Simulation summary

## dhcp Pr in P63/mmc
r2SCAN results
shear modulus: 16.0 GPa
Young's modulus: 41.0 GPa
Poisson ratio: 0.28
density: 6.38 g/cm³
hydrostatic bulk modulus: 31.5 GPa
universal anisotropy index: 0.14
measured: shear modulus 14 GPa (298 K), Young's modulus 37.3 GPa (α-La type, 298 K), Poisson's ratio 0.305 (derived from other measured elastic data), density 6.77 g/cm³ (hex), bulk modulus 28.8 GPa (dhcp, 300 K)